DFT results

Formula & Space group & Functional & Remark & Result \\
\hline
NbCu$_{3}$Te$_{3}$S & R3m & r²SCAN + spin-orbit coupling & The undoped crystal's own electrons and holes change the coefficient by 10 μV/K or more up to 10¹⁸ per cm³ at 900 K, and the second set's often at heavier doping and lower temperature too. Those values hang on the gap, and on giving electrons and holes the same relaxation time. r2SCAN usually makes a gap too narrow. HSE06 gives these bands a gap of 1.39 eV & undoped a-axis Seebeck coefficient at 600 K 357 μV K⁻¹; undoped a-axis Seebeck coefficient at 900 K 245 μV K⁻¹; intrinsic c-axis thermopower at 600 K 218 μV K⁻¹; intrinsic c-axis thermopower at 900 K 209 μV K⁻¹ \\
MoCaN$_{3}$ & C2/m & HSE06 + spin-orbit coupling & - & intrinsic Seebeck coefficient at 900 K 122 μV K⁻¹ \\
Cu2Ga2Te3Se & C2 & r²SCAN + spin-orbit coupling & The undoped crystal's own electrons and holes change the coefficient by 10 μV/K or more up to 10¹⁹ per cm³ at 900 K, and the second set's often at heavier doping and lower temperature too. Those values hang on the gap, and on giving electrons and holes the same relaxation time. r2SCAN usually makes a gap too narrow. HSE06 gives these bands a gap of 1.19 eV & thermopower S at 300 K (undoped, direction of third-highest electrical conductivity) -586 μV K⁻¹; thermopower S at 600 K (undoped, direction of third-highest electrical conductivity) -271 μV K⁻¹; thermopower S at 900 K (undoped, direction of third-highest electrical conductivity) -152 μV K⁻¹ \\
1T-ZrTe$_{2}$ & - & r²SCAN + spin-orbit coupling & The undoped crystal's own electrons and holes change the coefficient by 10 μV/K or more up to 10²⁰ per cm³ at 300 K, up to 10²¹ at 600 K and up to 10²¹ at 900 K, and the second set's often at heavier doping and lower temperature too. Those values, of which some even have their sign reversed, hang on the overlap, and on giving electrons and holes the same relaxation time. r2SCAN can close a real gap. HSE06 gives these bands no gap & intrinsic Seebeck coefficient at 300 K -16 μV K⁻¹; intrinsic Seebeck coefficient at 600 K -29 μV K⁻¹; intrinsic Seebeck coefficient at 900 K -35 μV K⁻¹ \\
MgIn2SnAs4 & I-42m & r²SCAN + spin-orbit coupling & The undoped crystal's own electrons and holes change the coefficient by 10 μV/K or more up to 10¹⁸ per cm³ at 600 K and up to 10¹⁹ at 900 K, and the second set's often at heavier doping and lower temperature too. Those values hang on the gap, and on giving electrons and holes the same relaxation time. r2SCAN usually makes a gap too narrow. HSE06 gives these bands a gap of 0.85 eV & intrinsic Seebeck coefficient at 300 K -761 μV K⁻¹; intrinsic Seebeck coefficient at 600 K -361 μV K⁻¹; intrinsic Seebeck coefficient at 900 K -229 μV K⁻¹ \\
AlHg$_{2}$CuTe$_{4}$ & Pmn2$_{1}$ & HSE06 + spin-orbit coupling & - & undoped a-axis Seebeck coefficient at 900 K -296 μV K⁻¹; intrinsic b-axis thermopower at 600 K -506 μV K⁻¹; intrinsic b-axis thermopower at 900 K -343 μV K⁻¹; intrinsic c-axis thermopower at 600 K -594 μV K⁻¹; intrinsic c-axis thermopower at 900 K -386 μV K⁻¹ \\
CdI2-type PtO$_{2}$ & - & r²SCAN + spin-orbit coupling & - & undoped a-axis Seebeck coefficient at 900 K -360 μV K⁻¹; intrinsic c-axis thermopower at 900 K -792 μV K⁻¹ \\
Ba2Ca2BiPO & I4mm & HSE06 + spin-orbit coupling & - & undoped a-axis Seebeck coefficient at 900 K 2 μV K⁻¹; intrinsic c-axis thermopower at 300 K -514 μV K⁻¹; intrinsic c-axis thermopower at 600 K -376 μV K⁻¹; intrinsic c-axis thermopower at 900 K -292 μV K⁻¹ \\
CaC$_{6}$ & R$\bar{3}$m & r²SCAN + spin-orbit coupling & The undoped crystal's own electrons and holes change the coefficient by 10 μV/K or more up to 10²¹ per cm³ at 300 K, up to 10²¹ at 600 K and up to 10²¹ at 900 K, and the second set's often at heavier doping and lower temperature too. Those values, of which some even have their sign reversed, hang on the overlap, and on giving electrons and holes the same relaxation time. r2SCAN can close a real gap. HSE06 gives these bands no gap & intrinsic Seebeck coefficient at 300 K -2 μV K⁻¹; intrinsic Seebeck coefficient at 600 K -3 μV K⁻¹; intrinsic Seebeck coefficient at 900 K -5 μV K⁻¹ \\
NbLi$_{2}$O$_{3}$ & C2/m & r²SCAN + spin-orbit coupling & The undoped crystal's own electrons and holes change the coefficient by 10 μV/K or more up to 10¹⁸ per cm³ at 600 K and up to 10¹⁹ at 900 K, and the second set's often at heavier doping and lower temperature too. Those values hang on the gap, and on giving electrons and holes the same relaxation time. r2SCAN usually makes a gap too narrow. HSE06 gives these bands a gap of 1.64 eV & intrinsic Seebeck coefficient at 600 K -31 μV K⁻¹; intrinsic Seebeck coefficient at 900 K -16 μV K⁻¹ \\
AgBiIn4S8 & R3m & r²SCAN + spin-orbit coupling & The undoped crystal's own electrons and holes change the coefficient by 10 μV/K or more up to 10¹⁸ per cm³ at 300 K, up to 10¹⁹ at 600 K and up to 10²⁰ at 900 K, and the second set's often at heavier doping and lower temperature too. Those values, of which some even have their sign reversed, hang on the gap, and on giving electrons and holes the same relaxation time. r2SCAN usually makes a gap too narrow. HSE06 gives these bands a gap of 0.66 eV & undoped a-axis Seebeck coefficient at 300 K -367 μV K⁻¹; undoped a-axis Seebeck coefficient at 600 K -198 μV K⁻¹; undoped a-axis Seebeck coefficient at 900 K -154 μV K⁻¹; intrinsic c-axis thermopower at 300 K -286 μV K⁻¹; intrinsic c-axis thermopower at 600 K -160 μV K⁻¹; intrinsic c-axis thermopower at 900 K -132 μV K⁻¹ \\
BaPdS2 & Cmcm & HSE06 + spin-orbit coupling & - & intrinsic Seebeck coefficient at 600 K -503 μV K⁻¹; intrinsic Seebeck coefficient at 900 K -366 μV K⁻¹ \\